Simulation summary

compound & space group & theory & result \\
\hline
Ti$_2$Co$_8$Zn$_3$InGa$_2$ & I4/mmm & PET-OMat-S (machine-learned potential) & unit cell volume (32 atoms) 400.2 Å³ \\
Al$_7$PSb$_6$ & I-4m2 & r2SCAN meta-GGA & cell volume V 786.6 Å³; number of formula units Z 2 \\